{"compound": "C12H6N4", "space_group": "C2/c", "method": "r²SCAN+rVV10", "electron density of states mass [m_e]": 2.6, "effective density of conduction states at 300 K [per cm³]": 1.1e+20, "distance to the next conduction band [eV]": 0.04, "hole mass [m_e]": 2.8, "hole density of states mass [m_e]": 8.0, "effective density of valence states at 300 K [per cm³]": 5.7e+20}
{"compound": "VNa5Cl8", "space_group": "Cmmm", "method": "r²SCAN+U+rVV10", "electron density of states mass [m_e]": 8.3, "effective density of conduction states at 300 K [per cm³]": 6e+20, "distance to the next conduction band of its spin [eV]": 1.08, "distance to the conduction bottom of the other spin [eV]": 1.20, "hole mass [m_e]": 7.6, "hole density of states mass [m_e]": 5.5}
{"compound": "calcium manganite", "space_group": "R-3", "method": "r²SCAN+U", "electron density of states mass [m_e]": 15, "effective density of conduction states at 300 K [per cm³]": 1.5e+21, "distance to the next conduction band of its spin [eV]": 0.08, "hole mass [m_e]": 5.4, "hole density of states mass [m_e]": 11, "effective density of valence states at 300 K [per cm³]": 9.7e+20}
{"compound": "Pa2BaRb2O7", "space_group": "I4/mmm", "method": "r2SCAN", "electron density of states mass [m_e]": 10, "effective density of conduction states at 300 K [per cm³]": 8.3e+20, "distance to the next conduction band [eV]": 0.00, "hole mass [m_e]": 3.7, "hole density of states mass [m_e]": 3.2, "effective density of valence states at 300 K [per cm³]": 1.4e+20}
{"compound": "lanthanum tantalate", "space_group": "Pbca", "method": "r2SCAN", "electron density of states mass [m_e]": 2.0, "effective density of conduction states at 300 K [per cm³]": 7.1e+19, "distance to the next conduction band [eV]": 0.00, "hole mass [m_e]": 1.9, "hole density of states mass [m_e]": 2.7, "effective density of valence states at 300 K [per cm³]": 1.1e+20}
{"compound": "La3AlO6", "space_group": "Cmc21", "method": "r2SCAN", "electron density of states mass [m_e]": 2.2, "effective density of conduction states at 300 K [per cm³]": 8.4e+19, "distance to the next conduction band [eV]": 0.18, "hole mass [m_e]": 3.2, "hole density of states mass [m_e]": 5.6, "effective density of valence states at 300 K [per cm³]": 3.4e+20}
{"compound": "C17H15N3O4S", "space_group": "P-1", "method": "r²SCAN+rVV10", "electron density of states mass [m_e]": 6.3, "effective density of conduction states at 300 K [per cm³]": 4e+20, "distance to the next conduction band [eV]": 0.08, "hole mass [m_e]": 4.4, "hole density of states mass [m_e]": 7.2, "effective density of valence states at 300 K [per cm³]": 4.9e+20}
{"compound": "W2(HPO4)3(PO4)", "space_group": "P1", "method": "r²SCAN+U", "electron density of states mass [m_e]": 5.6, "effective density of conduction states at 300 K [per cm³]": 3.3e+20, "distance to the next conduction band of its spin [eV]": 0.23, "distance to the conduction bottom of the other spin [eV]": 0.55, "hole mass [m_e]": 10, "hole density of states mass [m_e]": 7.4}
{"compound": "ScCl3·6H2O", "space_group": "P21/c", "method": "r²SCAN+rVV10", "electron density of states mass [m_e]": 24, "effective density of conduction states at 300 K [per cm³]": 3e+21, "distance to the next conduction band [eV]": 0.00, "hole mass [m_e]": 8.3, "hole density of states mass [m_e]": 16, "effective density of valence states at 300 K [per cm³]": 1.6e+21}
{"compound": "Zn2RbCs3Cl8", "space_group": "P-3m1", "method": "r²SCAN+rVV10", "electron density of states mass [m_e]": 0.42, "effective density of conduction states at 300 K [per cm³]": 6.8e+18, "distance to the next conduction band [eV]": 1.23, "hole mass [m_e]": 8.3, "hole density of states mass [m_e]": 9.7, "effective density of valence states at 300 K [per cm³]": 7.5e+20}
{"compound": "TlFrCl3", "space_group": "R-3", "method": "r²SCAN+rVV10", "electron density of states mass [m_e]": 0.75, "effective density of conduction states at 300 K [per cm³]": 1.6e+19, "distance to the next conduction band [eV]": 4.12, "hole mass [m_e]": 0.64, "hole density of states mass [m_e]": 3.5, "effective density of valence states at 300 K [per cm³]": 1.6e+20}
{"compound": "CsLuB4H16", "space_group": "I41/a", "method": "r2SCAN", "electron density of states mass [m_e]": 4.3, "effective density of conduction states at 300 K [per cm³]": 2.2e+20, "distance to the next conduction band [eV]": 0.00, "hole mass [m_e]": 9.6, "hole density of states mass [m_e]": 12, "effective density of valence states at 300 K [per cm³]": 1e+21}
{"compound": "rubidium hexafluoroarsenate", "space_group": "R-3m", "method": "r2SCAN", "electron density of states mass [m_e]": 0.88, "effective density of conduction states at 300 K [per cm³]": 2.1e+19, "distance to the next conduction band [eV]": 3.68, "hole mass [m_e]": 7.8, "hole density of states mass [m_e]": 15, "effective density of valence states at 300 K [per cm³]": 1.5e+21}
{"compound": "NaAu(CN3S2)2·3H2O", "space_group": "P-1", "method": "r²SCAN+rVV10", "electron density of states mass [m_e]": 4.6, "effective density of conduction states at 300 K [per cm³]": 2.4e+20, "distance to the next conduction band [eV]": 0.04, "hole mass [m_e]": 7.5, "hole density of states mass [m_e]": 7.7, "effective density of valence states at 300 K [per cm³]": 5.4e+20}
{"compound": "Zr2Pd2InSb", "space_group": "I-42d", "method": "r2SCAN", "electron density of states mass [m_e]": 1.4, "effective density of conduction states at 300 K [per cm³]": 4.3e+19, "distance to the next conduction band [eV]": 0.00, "hole mass [m_e]": 1.0, "hole density of states mass [m_e]": 3.1, "effective density of valence states at 300 K [per cm³]": 1.4e+20}
{"compound": "Mg(VO)2(PO4)2", "space_group": "C2/m", "method": "r²SCAN+U", "electron density of states mass [m_e]": 16, "effective density of conduction states at 300 K [per cm³]": 1.6e+21, "distance to the next conduction band of its spin [eV]": 0.00, "hole mass [m_e]": 8.9, "hole density of states mass [m_e]": 12, "effective density of valence states at 300 K [per cm³]": 1.1e+21}
{"compound": "AgHP2O6", "space_group": "C2/c", "method": "r²SCAN+rVV10", "electron density of states mass [m_e]": 0.91, "effective density of conduction states at 300 K [per cm³]": 2.2e+19, "distance to the next conduction band [eV]": 3.11, "hole mass [m_e]": 4.1, "hole density of states mass [m_e]": 4.1, "effective density of valence states at 300 K [per cm³]": 2.1e+20}
{"compound": "α-lead orthovanadate", "method": "r2SCAN", "electron density of states mass [m_e]": 3.6, "effective density of conduction states at 300 K [per cm³]": 1.7e+20, "distance to the next conduction band [eV]": 0.10, "hole mass [m_e]": 1.5, "hole density of states mass [m_e]": 1.5, "effective density of valence states at 300 K [per cm³]": 4.6e+19}
{"compound": "C11H9CuIN3O", "space_group": "P-1", "method": "r²SCAN+rVV10", "electron density of states mass [m_e]": 3.9, "effective density of conduction states at 300 K [per cm³]": 1.9e+20, "distance to the next conduction band [eV]": 0.04, "hole density of states mass [m_e]": 21, "effective density of valence states at 300 K [per cm³]": 2.4e+21, "distance to the next valence band [eV]": 0.24}
{"compound": "WCrO4", "space_group": "Pc", "method": "r²SCAN+U", "electron density of states mass [m_e]": 3.2, "effective density of conduction states at 300 K [per cm³]": 1.5e+20, "distance to the next conduction band of its spin [eV]": 0.00, "distance to the conduction bottom of the other spin [eV]": 0.71, "hole mass [m_e]": 2.1, "hole density of states mass [m_e]": 1.4}
{"compound": "CuFeP2O8", "space_group": "P21/m", "method": "r²SCAN+U", "electron density of states mass [m_e]": 4.1, "effective density of conduction states at 300 K [per cm³]": 2.1e+20, "distance to the next conduction band of its spin [eV]": 0.37, "hole mass [m_e]": 7.7, "hole density of states mass [m_e]": 12, "effective density of valence states at 300 K [per cm³]": 1.1e+21}
{"compound": "CaSrAs2O7", "space_group": "P-1", "method": "r2SCAN", "electron density of states mass [m_e]": 0.49, "effective density of conduction states at 300 K [per cm³]": 8.7e+18, "distance to the next conduction band [eV]": 1.35, "hole mass [m_e]": 16, "hole density of states mass [m_e]": 15, "effective density of valence states at 300 K [per cm³]": 1.5e+21}
{"compound": "Cs2KSn2Br7", "space_group": "I4/mmm", "method": "r²SCAN+rVV10", "electron density of states mass [m_e]": 0.81, "effective density of conduction states at 300 K [per cm³]": 1.8e+19, "distance to the next conduction band [eV]": 0.00, "hole mass [m_e]": 0.17, "hole density of states mass [m_e]": 0.45, "effective density of valence states at 300 K [per cm³]": 7.7e+18}
{"compound": "In2Zn4O7", "space_group": "P63/mmc", "method": "r2SCAN", "electron density of states mass [m_e]": 0.21, "effective density of conduction states at 300 K [per cm³]": 2.5e+18, "distance to the next conduction band [eV]": 0.13, "hole mass [m_e]": 3.7, "hole density of states mass [m_e]": 5.6, "effective density of valence states at 300 K [per cm³]": 3.3e+20}